## Ca2BiTaO6 in Fm-3m, no. 225
MACE-MPA-0 (machine-learned potential) results
unit cell volume (Z = 4): 627.5 Å³
volume per atom: 15.69 Å³

## Sn2TiO4 in P42/mbc, no. 135
vdW-DF3-opt2 results
volume of the unit cell (Z = 4): 433.0 Å³

## HfZr4 in I4/m
DFT-PBEsol results
unit-cell volume: 221.0 Å³
number of atoms in the cell: 10

## Sb2Se2Te in C2/m, no. 12
PET-MAD-S 1.6+D3(BJ) (machine-learned potential) results
unit cell volume (10 atoms): 287.6 Å³
volume per atom: 28.76 Å³

## CdZn4S2Se3 in R3m, no. 160
MACE-MPA-0+D3(BJ) (machine-learned potential) results
cell volume (hexagonal axes): 678.0 Å³
number of formula units Z: 3

## RbAu3Si in R3m
DFT-r2SCAN results
unit cell volume (hexagonal axes): 351.7 Å³
number of atoms in the cell: 15

## NbO2 in Cmcm, no. 63
SevenNet-0 (machine-learned potential) results
cell volume (24 atoms): 337.8 Å³
volume per atom: 14.08 Å³

## Mg3La in Pm-3m, no. 221
PET-OMAD-S (machine-learned potential) results
unit cell volume (4 atoms): 110.1 Å³
volume per atom: 27.52 Å³

## In2GeS in R3m, no. 160
DFT (LDA) results
unit cell volume (hexagonal axes, 12 atoms): 323.4 Å³

## Al3PSe3 in Pc, no. 7
DFT-HSE06 results
volume of the conventional unit cell: 331.7 Å³
number of formula units Z: 2

## BaCa2MgSnSiO8 in P3
optPBE-vdW results
unit cell volume: 194.3 Å³
number of atoms in the cell: 14

## Y4AlGaN6 in C2/m, no. 12
rev-vdW-DF2 results
unit cell volume: 309.8 Å³
number of formula units Z: 2
volume per atom: 12.91 Å³

## TaMnRuSn in F-43m, no. 216
DFT-r2SCAN results
unit-cell volume (Z = 4): 242.6 Å³

## Si2HCl5 in P21/c, no. 14
HSE06+D3 results
unit cell volume (Z = 4): 915.5 Å³

## Ba2Sr3CdO6 in Pmm2, no. 25
DFT-PBEsol results
unit cell volume (12 atoms): 209.3 Å³
volume per atom: 17.44 Å³

## HfV2Ga4 in I4/mmm
DFT-r2SCAN results
unit cell volume (14 atoms): 214.6 Å³